Ba2FeRuO6 (space group Fm-3m) by r2SCAN+U => magnetic moment 0.00 μB/atom
Ca<sub>7</sub>NbSi<sub>4</sub>O<sub>17</sub>F (space group No. 7) by DFT-r2SCAN => magnetic moment 0.00 μB/atom